VCrMn (I4mm, #107) was studied in DFT-r2SCAN, where its Fermi-level DOS projected onto V 3d orbitals (per eV per V atom) equals 0.25, its Fermi-level DOS projected onto Cr 3d orbitals (per eV per Cr atom) equals 0.13 and its Fermi-level DOS projected onto Mn 3d orbitals (per eV per Mn atom) equals 0.12.
Within LAK, perovskite barium metastannate is found to have a stiffness matrix element C33 of 288 GPa, a stiffness matrix element C44 of 110 GPa and a stiffness matrix element C66 of 110 GPa.